Computed values

Sr2(NO3)(OH)3 (P-62m) by r2SCAN → density 3.57 g/cm³, energy above competing phases -21 meV/atom, cohesive energy 4.40 eV/atom
CaBi2O4 (C2/m) by r²SCAN+rVV10 → density 7.33 g/cm³, energy above competing phases 24 meV/atom, cohesive energy 4.57 eV/atom